DFT results

Crystal  Space group  Method  Remark  Total spin moment per formula unit [μB]
Ni4UO8  C2/m  r2SCAN+U  -  2.00
AlScFe2O6  R3  mBJ  -  0.00
RbIrSn4  I4/mcm  GGA-PBE  -  0.00
Y3WO7  C2221  r²SCAN  the magnetic order is undecided  1.00
KAu3Zn2  P6/mmm  r²SCAN  -  0.00
Ni2SbTe2  P63/mmc  r2SCAN+rVV10  -  0.00
Sc6Co7Tl16  I4/mmm  GGA-PBE  another spin order may be lower  0.84
La2CoNiSe6  R-3  GGA-PBE  another spin order may be lower  0.87